Computed values

Sr$_2$YPdO$_6$ (P2$_1$/c, #14) by DFT (r2SCAN) => average net Bader charge per Sr atom 1.62 e, average net Bader charge per Y atom 2.17 e, average net Bader charge per Pd atom 1.66 e, average net Bader charge per O atom -1.18 e
Rb2PdI2Br4 (I4/mmm, tetragonal) by r²SCAN + spin-orbit coupling => spin-splitting energy ΔE (VB) 0.00 meV, spin-splitting parameter α of the valence band 0.00 eV Å, CB spin splitting 0.00 meV, conduction-band spin-splitting coefficient α 0.00 eV Å